1. Mo3Co on a-ZrO2: r²SCAN (remark: a learned potential made the glass) work function of the separated electrode 4.131 eV, unrelaxed W_sep 2.816 J/m2
2. amorphous Ti73Al27 oxide: r2SCAN+rVV10 (remark: a learned potential made the glass; this method failed its lab check; its conductivities tend to be low) κ_AF at 300 K 1.30 W m-1 K-1, D_th at 300 K 0.490 mm²/s
3. amorphous Se80Ge20: r2SCAN+rVV10 (remark: a learned potential made the glass; its conductivities tend to be high) Cahill minimum lattice thermal conductivity at 300 K 0.23 W m-1 K-1, Cahill–Pohl κ_min(T → ∞) 0.23 W m-1 K-1, longitudinal elastic wave speed 2.04 km/s, shear wave velocity 1.06 km/s
4. Mg3Y4Ru2 [P2/m], (110) surface, 6.8 Å film: SG4 E_vac − E_F 2.91 eV
5. Se2Ti [R-3m], +1.6% (0001) biaxial strain: r2SCAN+D3(BJ) mean Fermi velocity ⟨v_F⟩ 3.055 10⁵ m/s, strain energy per atom 4.614 meV atom⁻¹, mean biaxial stress (tension positive) 2.145 GPa
6. Al6La4O15 [C2/c]: r²SCAN elastic stiffness constant C46 14.3 GPa
7. AlGa2Nb [I4/mmm], (101) slab: r²SCAN surface energy σ 1.67 J/m2
8. wurtzite OZn [P63mc]: HSEsol theoretical smallest valence-to-conduction band separation at the same k-point 2.47 eV, theoretical density 5.84 g/cm^3, energy above the convex hull of competing phases -953 meV atom⁻¹ [experiment: band gap 3.2 eV (bulk), density 5.68 g/cm³ (hexagonal (6mm), single crystal)]
9. BiMn2Na3O6 [C2/m], at 5 GPa: PBE0-1/3 theoretical electronic band gap 3.72 eV
10. 1L BiOCl supported on Cu(110): r2SCAN+rVV10 with HSE06 band edges (remark: this method failed a lab check: a barrier's change between two contacts, against spectra) p-type SBH 3.95 eV
11. AlAuS2 [Pccm]: r2SCAN+rVV10 modulus of rigidity (G) 17.8 GPa, modulus of elasticity 44.5 GPa, Poisson ratio 0.25, theoretical density 5.42 g/cm^3, B 20.7 GPa, universal elastic anisotropy index 3.5
12. Ba8SrSb6 [R-3]: r2SCAN+rVV10 B_0 29 GPa